DFT results

Cs3Na2HgF9 in P-3m1 by DFT (r2SCAN) → density of electronic states at ε_F 0.61 per eV per atom
cubic HfCoNiIn in F-43m by DFT (PBEsol) → magnetic moment per atom 0.17 μ_B/atom
hexagonal ScHf5 in P-62m by DFT (r2SCAN) → formation energy 0.00 eV atom⁻¹
rhombohedral RhTe6Br3 in R-3c, at 300 K by r2SCAN+rVV10 → median mean free path of heat-carrying phonons 14 nm, median group velocity v_g of the heat carriers 1.4 km/s, median lifetime of the phonons responsible for heat conduction 9.5 ps
monoclinic ordered Si0.5Sn0.5 in Cm, at 6 GPa by PET-OMat-S (machine-learned potential) (remark: without LO-TO splitting) → highest phonon wavenumber at q = 0 (without LO–TO splitting) 487 cm^-1
tetragonal Na4IrO4 in I4/m by DFT (r2SCAN) → maximum integrated spin magnetization within an atomic sphere 1.17 Bohr magnetons
triclinic PdPtSe2O6 in P-1, -2% uniaxial strain along [001] by r2SCAN+rVV10 → a 3.942 Å, lattice parameter b 5.872 Å, unit-cell parameter c 6.498 Å, mass per unit volume 6.148 g/cc, mean nearest-neighbor separation 1.788 Å, shortest Pd–X distance (X in the first shell) 2.018 Å
MnTiF6 in P-1, -3% biaxial strain in the (010) plane, other dimensions held by hybrid DFT (HSE06) → calculated E_gap 3.33 eV
dehydroxylated pyrophyllite (Al2Si4O11) by r2SCAN+rVV10 → specific heat c_v at 298 K 0.741 kJ/(kg K)
tetragonal TiNiGe2 (101) in P4/nmm, 10.1 Å film by DFT (PBEsol) → workfunction 4.74 eV
hexagonal ZnSc4N2S in P-6m2 by DFT (r2SCAN) → Im ε_inter at ħω = 3 eV 7.4, Im ε_inter at ħω = 5 eV 7.3
3R-tungsten diselenide by vdW-DF-cx → magnetic moment per atom 0.00 μ_B/atom
orthorhombic SnSb2Te4 in Cmcm by r2SCAN+rVV10 → average QTAIM atomic volume of Sn 28.1 Å3, average QTAIM atomic volume of Sb 25.1 Å3, average QTAIM atomic volume of Te 38.0 Å3
AgCrF6 in P-1 by DFT (r2SCAN) → bulk elastic modulus 30 GPa
monoclinic Na3Mn2BiO6 in C2/m, at 15 GPa by hybrid DFT (HSE06) → first-shell Na bond distance (max.) 2.451 Å, volume change -12.02 %
orthorhombic CoRuIr2O8 in Cmmm by hybrid DFT (HSE06) → calculated E_gap 0.50 eV
titania-II by r2SCAN+rVV10 → shear modulus 96 GPa, Young's modulus of elasticity 253 GPa; vs experimental value: TiO2 (rutile, P42/mnm): shear modulus 112.4 GPa (298 K, isotropic average), Young's modulus 283 GPa (ceramic)
tetragonal Cu2ZrF8 (101) in I422, 14.1 Å film by DFT (PBEsol) → surface energy γ 0.42 J/m²
rhombohedral Th7Sc3Pt7Au3Pb7Sn3 in R3m by HSE06 with spin-orbit coupling → difference between the direct and fundamental band gaps (HSE06+SOC) 0.11 eV, HSE06 band gap reduction due to spin-orbit coupling 0.16 eV
hexagonal tungsten sulfoselenide in P-6m2, sulfur-on-tungsten antisite defect (SW), site 1d at 1/3 2/3 0.5, in the growth that favours it most by r2SCAN+rVV10 with HSE06 band edges → E_form at the VBM (q = +1) 3.80 eV, E_form at the VBM (q = 0) 3.79 eV, E_form at the VBM (q = -1) 4.78 eV, E_form at the VBM (q = -2) 6.26 eV
Pd2InSn2 in Pmmn by DFT (r2SCAN) → real dielectric function ε_1(633 nm) -11, imaginary part of the dielectric constant at a wavelength of 633 nm 26
rhombohedral YNi4CuSn2 in R-3m by DFT (r2SCAN) → electric field gradient V_zz at Y -1.84 ×10²¹ V/m², electric field gradient asymmetry η at the yttrium nucleus 0.00, electric field gradient V_zz at Cu -0.25 ×10²¹ V/m², electric field gradient asymmetry η at the copper nucleus 0.00, unsigned quadrupole coupling constant (QCC) of Cu 1.36 MHz, highest NQR transition frequency for Cu 0.678 MHz
K2HfCl6 in P21/c by r2SCAN+rVV10 → formation energy -2.32 eV atom⁻¹; vs experimental value: K2HfCl6 (Fm-3m): formation enthalpy -1957 kJ/mol (298 K)
monoclinic Ca11Al14O32 in C2, missing aluminum atom (VAl), site 2a at 0 0.74 0 by r2SCAN with HSE06 band edges (remark: further charges may be stable) → number of unpaired electrons in the +1 charge state 0.00, number of unpaired electrons in the 0 charge state 1, number of unpaired electrons in the -1 charge state 0.00, number of unpaired electrons in the -2 charge state 1, number of unpaired electrons in the -3 charge state 0.00